First-principles data

When cubic Cl6FeK2Na (space group Fm-3m) is calculated with r2SCAN+U+rVV10, the magnetic moment is 0.00 μB per formula unit.

When tetragonal F2SSn2 (space group I4/mmm) is calculated with r2SCAN+rVV10, the magnetic moment per formula unit is 0.00 μB.

When Zn2InSi2As5 (space group C2221) is calculated with r2SCAN+rVV10, the magnetic moment per formula unit is 0.00 μB.

We ran r2SCAN on RbSrBiO3 (space group P-3) and found that its magnetic moment is 0.00 μB per formula unit.

When monoclinic MnNiPd6S8 (space group P2/m) is calculated with HSE06 (remark: another spin order may be lower), the net moment per formula unit is 4.77 μB.

We ran PBE on orthorhombic CrH2Sc (space group Pmmm) (remark: another spin order may be lower) and found that its M_tot is 2.18 μB per formula unit.

We ran r2SCAN on Fe3Co7 (space group C2/m) and found that its total spin moment is 21.99 μB per formula unit.

We ran LDA on IrTe2 (space group P2/m) and found that its total magnetic moment is 0.00 μB per formula unit.

We ran r2SCAN on tetragonal Co3Pt (space group P4/mmm) and found that its net moment is 6.17 μB/formula unit.

We ran r2SCAN on monoclinic Al2Ir3Li2Ru3Sn3Ta5 (space group C2) and found that its net magnetic moment per f.u. is 0.00 μB.

When orthorhombic AlEu2P3Sr (space group Cmce) is calculated with PBE+U (remark: another spin order may be lower), the magnetic moment is 14.0 μB/formula unit.

We ran r2SCAN+rVV10 on C36N2S5 (space group C2) and found that its total magnetic moment is 0.00 μB per formula unit.

We ran r2SCAN on cubic HgOSc3 (space group Pm-3m) and found that its magnetic moment per formula unit is 0.00 μB.

We ran r2SCAN on hexagonal Ca5Ir3O12 (space group P-62m) (remark: the magnetic order is undecided) and found that its magnetic moment is 1.66 μB per formula unit.

We ran MS1 on Ir5Co (space group Pm) (remark: another spin order may be lower) and found that its total spin moment is 1.94 μB per formula unit.

We ran rVV10 on 1T-FeI2 (remark: other calculations of this phase find no net moment) and found that its total magnetic moment per formula unit is 4.00 μB.